Simulation summary

Li2CaThCl8 [#2]; r²SCAN+rVV10; energy of formation -2.42 eV/atom
P41212 SiO2(100) on Fm-3m ZrO2(110); r²SCAN+rVV10 with HSE06 band edges; valence offset (film less substrate) -0.443 eV; conduction offset (film less substrate) 2.12 eV
C14H6Br2O2 [#2]; HSE; calculated band gap 2.13 eV
Rh3AgZn4 [P4/mmm]; r²SCAN; energy of formation -0.40 eV/atom
LiPt2CdH [P4/mmm]; r²SCAN; energy of formation -0.46 eV/atom
Sc2ZrZn6 [#191]; r²SCAN; shear modulus 65.0 GPa; Young's modulus 159 GPa; Poisson ratio 0.22; density 6.20 g/cm³; hydrostatic bulk modulus 93.0 GPa; universal anisotropy index 0.23
Cu3Ga [#44]; r²SCAN; states at the Fermi level 0.26 per eV per atom
CrHfAs2 [#164]; PET-OMat-S (machine-learned potential); energy of formation -0.57 eV/atom
PaNpO6 [#139]; r²SCAN; hole mass (in the ab plane) 1.7 m_e; hole mass (along c) 0.43 m_e
Sr2CuFeO3S [P4/nmm], (101) surface, ending in O over Fe, from the bulk band edges; r²SCAN; surface electron affinity 2.93 eV
Zr2PtCo3Ge4 [#115]; HSE; calculated band gap 0.00 eV
C15H11Br2N3Zn [C2/c]; r²SCAN+rVV10; electrons per atom (filled shells, H 1s) 0.7; band centre from the valence band top (filled shells, H 1s) -5.87 eV; electrons per atom (filled shells, Br 4p) 5.7; band centre from the valence band top (filled shells, Br 4p) -0.54 eV
FeNi6Zn2 [P-62m]; r²SCAN; colour CIELAB (L*) 83; colour CIELAB (a*) 0.00; colour CIELAB (b*) 2; colour CIELAB (C*) 2
SrAgAs [#194]; r²SCAN; field gradient Vzz (As) -8.87 ×10²¹ V/m²; field gradient's asymmetry (As) 0.00; quadrupole coupling size (As) 66.7 MHz; highest NQR line (As) 33.4 MHz
RhSn4 [#125]; LDA (remark: doubtful: it includes the strain energy of another functional's geometry); energy of formation -0.30 eV/atom
Ga3AlNAs3 [#38]; GFN1-xTB (tight binding); lowest optical phonon at the zone centre (negative if imaginary) 33.98 cm⁻¹